crystal & space group & case & method & remark & result \\
\hline
V4ZnInN2 & P-6m2, no. 187 & - & GGA-PBEsol & - & lowest q = 0 optical phonon frequency ν_opt (minus sign if imaginary) 76.13 1/cm; ab-plane electron-phonon resistivity at 300 K 28.32 μΩ cm; phonon resistivity ρ_ph parallel to c at T = 300 K 55.10 μΩ cm; λ_ep 0.459; electron MFP at 300 K 3.456 nm \\
orthorhombic SrCuO2 & - & biaxial ε_∥ = -3%, (010) plane & GGA-PBEsol & - & lowest q = 0 optical phonon frequency ν_opt (minus sign if imaginary) 79.11 1/cm \\
La2FeSnO6 & R-3, no. 148 & - & PET-OMat-S (machine-learned potential) & not the ground state & lowest q = 0 optical phonon frequency ν_opt (minus sign if imaginary) -33.05 1/cm \\
CdZnSi2As4 & I-4, no. 82 & - & HSE & - & lowest q = 0 optical phonon frequency ν_opt (minus sign if imaginary) 63.88 1/cm \\
TiPtCu4 & F-43m, no. 216 & - & PET-MAD-S 1.6 (machine-learned potential) & - & lowest q = 0 optical phonon frequency ν_opt (minus sign if imaginary) 85.96 1/cm \\
InAl3Ga3P4Sb3 & Cm, no. 8 & - & r²SCAN & - & lowest q = 0 optical phonon frequency ν_opt (minus sign if imaginary) 39.90 1/cm \\
TaVCu6Zn4 & I4/mmm, no. 139 & [110]–[001] shear strain: +3.6% & GGA-PBEsol & - & lowest q = 0 optical phonon frequency ν_opt (minus sign if imaginary) 82.68 1/cm \\
Ga2TeS & P-3m1, no. 164 & [1-100]–[0001] shear strain: +4.5% & rVV10 & - & lowest q = 0 optical phonon frequency ν_opt (minus sign if imaginary) 14.53 1/cm \\
MgY2HfO6 & R-3 & - & HSEsol & - & lowest q = 0 optical phonon frequency ν_opt (minus sign if imaginary) 130.0 1/cm \\
CsKLi4AsP & Pmm2, no. 25 & - & LDA & - & lowest q = 0 optical phonon frequency ν_opt (minus sign if imaginary) 55.26 1/cm \\
MgHg2Zn2S5 & Imm2 & - & PET-OMAD-S (machine-learned potential) & - & lowest q = 0 optical phonon frequency ν_opt (minus sign if imaginary) 16.99 1/cm \\
Pb2SnCl6 & R-3m, no. 166 & using the Pb2SnBr6 cell parameters & LDA & doubtful: a control may not isolate what it is meant to, or may not be quite as described & lowest q = 0 optical phonon frequency ν_opt (minus sign if imaginary) 15.23 1/cm \\